Q: What does r²SCAN give for B3 Ca5 F1 O9 (space group Cm)?
A: The cell volume (Z = 2) is 452.3 Å³.